ReMo2S3Se2Te (Cm, No. 8) was studied in DFT-LDA, where its cell volume V (Z = 2) equals 340.0 Å³ and its volume per atom equals 18.89 Å³.